Calculated properties

amorphous Hf76Si17Al7 oxynitride with 50% N was studied in r2SCAN+rVV10 (remark: a learned potential made the glass), where its density equals 8.60 g/cm^3. Within r2SCAN+U+rVV10, K3Co5O10 [C2221] is found to have a density of 4.46 g/cm^3 and a decomposition energy (negative if stable) of -6 meV per atom. IrGe4 [P3121, no. 152] was studied in r²SCAN, where its density equals 9.16 g/cm^3, its decomposition energy (negative if stable) equals 38 meV per atom, its cohesion energy equals 4.65 eV atom⁻¹ and its electronic density of states at the Fermi level N(EF) equals 0.23 per eV per atom. Within r²SCAN, YZr2N3 [Immm, no. 71] is found to have a density of 6.79 g/cm^3, a decomposition energy (negative if stable) of 34 meV per atom and an electronic density of states at the Fermi level N(EF) of 0.27 per eV per atom. Within r2SCAN+rVV10, amorphous Si93Zr7 oxynitride with 76% N (remark: a learned potential made the glass) is found to have a density of 3.145 g/cm^3, a modulus of elasticity of 204 GPa, a mean coordination of the cations of 4.11, a mean nearest-neighbour bond distance of 1.765 Å and a formation energy per atom of -1.49 eV atom⁻¹. Within r²SCAN, HfTi2 [P6/mmm] is found to have a density of 7.93 g/cm^3, a decomposition energy (negative if stable) of -17 meV per atom, a cohesion energy of 5.26 eV atom⁻¹ and an electronic density of states at the Fermi level N(EF) of 0.57 per eV per atom. Within r²SCAN, AgAlSnTe4 [I-4] is found to have a density of 5.33 g/cm^3, a decomposition energy (negative if stable) of -3 meV per atom and a cohesion energy of 3.01 eV atom⁻¹. Y3AuO [Cmcm] was studied in r2SCAN+rVV10, where its density equals 7.59 g/cm^3, its decomposition energy (negative if stable) equals 44 meV per atom, its cohesion energy equals 5.62 eV atom⁻¹ and its electronic density of states at the Fermi level N(EF) equals 0.78 per eV per atom.